compound; space group; theory; remark; result
La2Ni2O3N; No. 69; DFT-r2SCAN; another spin order may be lower; total spin moment 1.37 μB/formula unit
TaNb9O; P4/mmm; DFT-r2SCAN; -; magnetic moment 0.00 μB per formula unit